Simulation summary

- Tl5UTe4 (C2/m): r2SCAN+rVV10 closest U–Te contact distance 3.12 angstrom, closest Tl–Te contact distance 3.19 angstrom, closest Tl–Tl contact distance 3.37 angstrom
- CsK4Pu3O12 (C2/m): r2SCAN+U closest Pu–O contact distance 1.80 angstrom, closest Cs–O contact distance 2.65 angstrom, closest K–O contact distance 2.72 angstrom
- NbWSe4 (P-6m2): r2SCAN+rVV10 closest W–Se contact distance 2.55 angstrom, closest Nb–Se contact distance 2.59 angstrom
- Fr₂LiGdAt₆ (Fm3̄m): r2SCAN+rVV10 closest Li–At contact distance 3.02 angstrom, closest Gd–At contact distance 3.11 angstrom, closest Fr–At contact distance 4.33 angstrom
- NaBaClF₂ (P4mm): r2SCAN closest Na–F contact distance 2.27 angstrom, closest Ba–F contact distance 2.56 angstrom, closest Na–Cl contact distance 2.74 angstrom
- NiSnTaO₆ (P4₂nm): r2SCAN+U closest Ta–O contact distance 1.94 angstrom, closest Ni–O contact distance 1.95 angstrom, closest Sn–O contact distance 2.04 angstrom
- Ca₂PtScO₆ (P2₁/c): r2SCAN closest Pt–O contact distance 1.98 angstrom, closest Sc–O contact distance 2.07 angstrom, closest Ca–O contact distance 2.33 angstrom
- Rb₂VBr₄ (I4/mmm): r2SCAN+U+rVV10 closest V–Br contact distance 2.63 angstrom, closest Rb–Br contact distance 3.37 angstrom
- Cs4CdNi3F12 (R-3m): r2SCAN+U closest Ni–F contact distance 2.01 angstrom, closest Cd–F contact distance 2.25 angstrom, closest Cs–F contact distance 3.06 angstrom
- LaAu2Zn (Pnma): r2SCAN closest Au–Zn contact distance 2.65 angstrom, closest La–Zn contact distance 3.14 angstrom
- SrV₂O₆ (Pnma): r2SCAN closest V–O contact distance 1.60 angstrom, closest Sr–O contact distance 2.56 angstrom
- HfRh₆Ge₃P (P6̄m2): r2SCAN closest Rh–P contact distance 2.36 angstrom, closest Rh–Ge contact distance 2.39 angstrom, closest Hf–Ge contact distance 3.02 angstrom
- Tl₂Ca₃I₈ (C2/m): r2SCAN+rVV10 closest Ca–I contact distance 3.08 angstrom, closest Tl–I contact distance 3.44 angstrom
- Cs₃Y₃ZrS₈ (R3̄m): r2SCAN+rVV10 closest Zr–S contact distance 2.61 angstrom, closest Y–S contact distance 2.73 angstrom, closest Cs–S contact distance 3.45 angstrom
- Ca₃(SeO₃)₂Cl₂ (C2): r2SCAN closest Se–O contact distance 1.68 angstrom, closest Ca–O contact distance 2.31 angstrom, closest Ca–Cl contact distance 2.90 angstrom
- NaSbP2S6 (P21): r2SCAN closest P–S contact distance 1.96 angstrom, closest Sb–S contact distance 2.53 angstrom, closest Na–S contact distance 2.96 angstrom
- CsErP₂O₇ (P2₁/c): r2SCAN closest P–O contact distance 1.51 angstrom, closest Er–O contact distance 2.18 angstrom, closest Cs–O contact distance 3.08 angstrom
- Ba₃Ca₂Ge₂N₆ (C2/c): r2SCAN closest Ge–N contact distance 1.85 angstrom, closest Ca–N contact distance 2.33 angstrom, closest Ba–N contact distance 2.59 angstrom
- Ba5SeS4 (Immm): r2SCAN+rVV10 closest Ba–S contact distance 3.18 angstrom, closest Ba–Se contact distance 3.22 angstrom
- Ti₄Ga₅Al (P4/m): r2SCAN closest Ga–Ga contact distance 2.62 angstrom, closest Ti–Ga contact distance 2.63 angstrom, closest Ga–Al contact distance 2.70 angstrom
- (S8)3(PBr3) (R3m): r2SCAN+rVV10 closest S–S contact distance 2.05 angstrom, closest P–Br contact distance 2.25 angstrom
- La3Pd3Ge8 (C2/m): r2SCAN closest Pd–Ge contact distance 2.46 angstrom, closest La–Ge contact distance 3.09 angstrom
- Zr₂TiZn (P4/mmm): r2SCAN closest Zr–Ti contact distance 2.99 angstrom, closest Zr–Zn contact distance 2.99 angstrom
- EuAl₃(BO₃)₄ (C2): r2SCAN closest B–O contact distance 1.36 angstrom, closest Al–O contact distance 1.84 angstrom, closest Eu–O contact distance 2.33 angstrom